Simulation summary

Within r2SCAN, Reuss's bound at 300 K, B2 C2 Tm1 (#127) is found to have a bulk modulus (Reuss bound) at 300 K calculated with r²SCAN of 161.8 GPa.